CsW2O6 (space group I41/amd) by r²SCAN+U => W local moment 0.26 Bohr magnetons
monoclinic Ca4InGa (space group C2/c) by r2SCAN => In local moment 0.07 Bohr magnetons, Ga local moment 0.12 Bohr magnetons
trigonal PdRe2O8 (space group P-3) by r²SCAN+rVV10 => Pd local moment 1.29 Bohr magnetons
tetragonal Li2VF6 (space group P42/mnm) by r²SCAN+U => V local moment 0.78 Bohr magnetons